PET-OMat-S (machine-learned potential) gives FeVSb2O8F2 (P-1) (remark: without LO-TO splitting) a highest zone-center phonon frequency of 845 cm-1. r2SCAN+rVV10 predicts that SrAgTeI (R-3m, rhombohedral) has an electron mass (in the ab plane) of 0.24 m_e and an electron mass (along c) of 0.79 m_e.